DFT results

DFT (PBEsol) gives AgAuPd2Sn2 (P-3m1) (remark: without LO-TO splitting) a highest zone-center phonon of 172 cm⁻¹.
DFT (PBEsol) gives RbCl (R-3m) a lattice constant a of 5.498 Å, a lattice constant c of 6.735 Å, a density of 3.417 g/cm³, a mean distance to the nearest neighbour of 3.367 Å and a mean distance from Rb to its 8 nearest neighbours of 3.367 Å. Experiment gives RbCl (rock-salt, Fm-3m) a density of 2.803 g/cm³.
r2SCAN+rVV10 predicts that Br2F2Nb (Immm) has a calculated Kane energy of the transition across the least direct gap of 0.02 eV.
hybrid DFT (HSE06) predicts that orthorhombic FeNdO3 (remark: 4f moments left out) has a largest atomic moment of 3.98 μB, a magnetisation of 0.00 T and a lead of parallel spins over the best other order of -206 meV per magnetic atom. Measurements on FeNdO3 (Pnma) find an ordered moment of 4.57 μB (for Fe, 43 K) and a saturation magnetisation of 0.0062 T (orthorhombically distorted perovskite).
hybrid DFT (HSE06) predicts that MgAl2SiP4 (Cmc21) has a calculated band gap of 1.9 eV.
DFT (r2SCAN) predicts that Y2MgCu2 (P4/mbm) has a shear modulus of 13 GPa and a Young's modulus of 35 GPa.
a learned potential, harmonic, on a structure that the potential relaxed and DFT didn't predicts that Li2O4W (C2/c) has a lowest optical phonon at Γ (negative if imaginary) by a learned potential of 77 cm⁻¹, a highest phonon at Γ without the LO shift by a learned potential of 904 cm⁻¹, a lowest phonon among the waves that double the cell (negative if imaginary) by a learned potential of 33 cm⁻¹, a most imaginary phonon (negative, or 0 if there is none) by a learned potential of 0 cm⁻¹, a top of the phonon spectrum by a learned potential of 948 cm⁻¹ and a mean phonon frequency by a learned potential of 401 cm⁻¹.
DFT (r2SCAN) predicts that NaNbSTe (P6_3mc) has a calculated band gap of 0.6 eV.